L12 SnNi3 (space group Pm-3m, No. 221), +0.8% uniaxial deformation along [001] by HISS (remark: without LO-TO splitting) -> highest zone-center phonon frequency 264 cm⁻¹
InCu2Y (space group P63/mmc, No. 194) by r2SCAN meta-GGA -> nearest neighbours (Cu–Cu) 2.64 Å, nearest neighbours (Cu–In) 2.72 Å, nearest neighbours (Y–Cu) 2.89 Å
La7In (space group Fm-3m) by optB88-vdW -> density of states within about 0.4 eV of the Fermi level 1.512 states/eV per atom
WSi (space group P-6m2, No. 187) by r2SCAN meta-GGA -> net magnetic moment 0.00 μB per atom